Simulation summary

Within Boltzmann equation in r²SCAN+U, ZrWO4 (P2/c) (temperature: 300) is found to have a mean phonon Γ/ω at room temperature (r2SCAN+U BTE) of 1.40 % and a wave-like tunneling fraction of the lattice thermal conductivity at room temperature from the Boltzmann transport equation with r2SCAN+U of 3.00 %.

Ag2CuFeO4 (P2/m) (temperature: 300, grain: 1) was studied in Boltzmann equation in r²SCAN+U, where its mean phonon Γ/ω at room temperature (r2SCAN+U BTE) equals 1.24 % and its wave-like tunneling fraction of the lattice thermal conductivity at room temperature from the Boltzmann transport equation with r2SCAN+U equals 1.05 %.

Within Boltzmann equation in r²SCAN+U, Al1 Be3 Cu1 O5 (R3m) (temperature: 300) is found to have a mean phonon Γ/ω at room temperature (r2SCAN+U BTE) of 0.39 % and a wave-like tunneling fraction of the lattice thermal conductivity at room temperature from the Boltzmann transport equation with r2SCAN+U of 0.20 %.